DFT results

a dielectric-dependent hybrid+SOC gives SrZrO3/PbZr0.25Hf0.75O3 on Ba0.5Pb0.5ZrO3(001) (remark: this method failed a lab check: barrier for electrons) a ΔEc (PbZr0.25Hf0.75O3 relative to SrZrO3) of -1.647 eV.